Computed values

Crystal & Space group & System & Method & Remark & Result \\
\hline
barium palladium hydride Ba2PdH4 & No. 62 & - & DFT (r2SCAN) & - & vibrational free energy (50 K) 86 meV/atom; vibrational free energy (100 K) 82 meV/atom; vibrational free energy (200 K) 68 meV/atom; vibrational free energy (298 K) 46 meV/atom; vibrational free energy (600 K) -53 meV/atom; vibrational free energy (1000 K) -235 meV/atom \\
La-Al-Sn compound La3Al2Sn4 & No. 12 & - & DFT (r2SCAN) & - & wavelength (dip in reflectance) 520 nm; reflectance (dip in reflectance) 45 % \\
Ta-Nb-Cu-Al compound TaNbCu3Al3 & No. 99 & +3% equibiaxial strain in (001) & DFT (r2SCAN) & - & volume 15.0 Å³/atom \\
Ag2Al2STe3 & C2 & at 1.5 GPa & DFT (LDA) & - & lowest optical phonon at the zone centre (negative if imaginary) 24.20 cm⁻¹ \\
SrCaMgAsP & Cmc21 & - & r2SCAN+rVV10 & - & mean on site force constant (Sr) 63 N/m; mean on site force constant (Ca) 89 N/m; mean on site force constant (Mg) 99 N/m; mean on site force constant (As) 101 N/m; mean on site force constant (P) 99 N/m \\
LaHgSbO & No. 129 & lattice fixed to that of LaHgAsO & DFT (r2SCAN) & - & lowest optical phonon at the zone centre (negative if imaginary) 48.96 cm⁻¹ \\
As–Se glass (12 at.% As and 88 at.% Se) & - & - & r2SCAN+rVV10 & a learned potential made the glass; this method failed its lab check; its conductivities tend to be low & Allen-Feldman thermal conductivity at 300 K 0.137 W/(m K); thermal diffusivity at 300 K 0.107 mm²/s \\
Pb7Zr8GeO24 & P1 & - & DFT (PBEsol) & - & formation energy -2.52 eV/atom \\
TiMo3Se2Te6 & No. 156 & - & rev-vdW-DF2 & - & volume 24.7 Å³/atom \\
PbCdSn2Te4 & Imma & - & DFT (LDA) & - & computed band gap 0.00 eV \\
Hf-Ti-Zn-Ga compound HfTiZnGa & No. 119 & - & hybrid DFT (HSE06) & - & elastic constant C13 92.55 GPa; elastic constant C33 156.8 GPa; elastic constant C44 92.20 GPa; Poisson's ratio (Hill average) 0.315; longitudinal speed of sound in a polycrystal 4.529 km/s; transverse speed of sound in a polycrystal 2.352 km/s \\
Mg2C3 & Pnnm & (100) surface, 15.8 Å film & DFT (PBEsol) & - & computed smallest direct gap 1.425 eV \\
ThNF & No. 166 & N_i, Δμ at the growth limit of lowest defect ΔHf & r2SCAN with HSE06 band edges & - & formation energy with Fermi level in mid gap 2.67 eV \\
WC-type MoN & P-6m2 & dilute Co solute & DFT (r2SCAN) & it replaces Mo & heat of solution at saturation 0.49 eV; change of volume -1.6 Å³ per solute atom; solute moment 1.8 μB \\
Ra2CuMn(P2O7)2 & No. 1 & - & r2SCAN+U & - & mean Bader basin volume (Ra) 27.2 Å³; mean Bader basin volume (Cu) 10.6 Å³; mean Bader basin volume (Mn) 11.3 Å³; mean Bader basin volume (P) 2.8 Å³; mean Bader basin volume (O) 15.4 Å³ \\
ordered Mg0.5Cd0.5Te & No. 115 & Mn_Mg & r2SCAN+rVV10 with HSE06 band edges & further charges may be stable & unpaired electrons (charge 0) 5 \\